DFT results

Formula, Space group, Functional, Result
β-arsenic telluride, -, r2SCAN+rVV10, unit cell volume (hexagonal axes) 425.1 Å³; number of atoms in the cell 15; volume per atom 28.34 Å³
CsCl-type SiRu, Pm-3m, GGA-PBEsol, volume of the conventional unit cell 24.63 Å³; number of formula units Z 1
IrRuTiSc, F-43m, r²SCAN, unit cell volume 246.9 Å³; number of atoms in the cell 16
InZr4SiN2, P-6m2, WC, cell volume (Z = 1) 130.0 Å³
RuTaGe, P4/nmm, GGA-PBE, conventional cell volume 97.00 Å³; number of atoms in the cell 6
Zr4Co4Ge7, I4/mmm, r²SCAN, unit cell volume (Z = 4) 908.4 Å³
Nb2Zr2CN3, Cmmm, r²SCAN, volume of the conventional unit cell 186.3 Å³; number of formula units Z 2
L12 Zn3Mn, Pm-3m, r²SCAN, volume of the conventional unit cell (Z = 1) 55.36 Å³
Y6Sr7SeF30, R-3, r²SCAN, unit cell volume (hexagonal axes) 1786 Å³; number of formula units Z 3; volume per atom 13.53 Å³
SiGe, P-3m1, PET-OMAD-S (machine-learned potential), unit cell volume 84.99 Å³; number of formula units Z 2
sodium metaborate, C2/c, MACE-MPA-0+D3(BJ) (machine-learned potential), cell volume V (16 atoms) 163.5 Å³
TaW2Ru, F-43m, r²SCAN, conventional cell volume 252.7 Å³; number of atoms in the cell 16
Al4ZnNi, P4/mmm, r²SCAN, unit cell volume 96.18 Å³; number of atoms in the cell 6
AlGaPSb, Pmm2, PET-OMAD-S (machine-learned potential), conventional cell volume 96.92 Å³; number of atoms in the cell 4
OsNb11, Immm, HSE, cell volume V (Z = 2) 416.9 Å³
Li2B4O7, I41cd, revPBE, unit-cell volume 1043 Å³; number of formula units Z 8; volume per atom 10.03 Å³
BiNd2, I4/mmm, r2SCAN+rVV10, volume of the unit cell (12 atoms) 381.7 Å³; volume per atom 31.81 Å³
AcB2O4I, P-1, r²SCAN, unit cell volume (16 atoms) 258.7 Å³
ZrSrN2, R-3m, PET-OMAD-S (machine-learned potential), volume of the conventional unit cell (hexagonal axes) 170.5 Å³; number of formula units Z 3; volume per atom 14.21 Å³
CrAlF6, R-3, r²SCAN, cell volume (hexagonal axes) 268.8 Å³; number of atoms in the cell 24
FeLi8O6, P-1, r2SCAN+U, conventional cell volume (Z = 1) 122.4 Å³; volume per atom 8.160 Å³
Pd6Pt2Fe, C2/m, EAM (force field), unit cell volume (Z = 2) 258.3 Å³
In2Ga2N3As, P3m1, HSE03, cell volume (Z = 1) 128.5 Å³
Ge2Al2Se5, P-3m1, rVV10, cell volume (Z = 1) 205.9 Å³
rhodium, Fm-3m, GGA-PBEsol, volume of the conventional unit cell (4 atoms) 54.01 Å³
SrYMg2Ni8, R3m, r²SCAN, unit-cell volume (hexagonal axes) 518.0 Å³; number of formula units Z 3; volume per atom 14.39 Å³
MgRhCd, Cmcm, LDA, unit cell volume (12 atoms) 189.7 Å³; volume per atom 15.81 Å³
WTaGe2Si2, Cm, PET-OMAD-S (machine-learned potential), unit cell volume 175.6 Å³; number of formula units Z 2; volume per atom 14.63 Å³
SrCaIr4, F-43m, r²SCAN, cell volume V 442.1 Å³; number of formula units Z 4
GaInZn4Y6, C2/m, BEEF-vdW, volume of the unit cell 569.3 Å³; number of formula units Z 2
PbSi4C4Sn, P3m1, r²SCAN, unit cell volume (Z = 1) 145.7 Å³; volume per atom 14.57 Å³
Sn3HfSe8, I-42m, GGA-PBEsol, conventional cell volume (Z = 2) 598.5 Å³